Computed values

CuCo(TeO₃)₂ (P2₁/c) by r2SCAN meta-GGA → total magnetic moment per formula unit 0.00 μB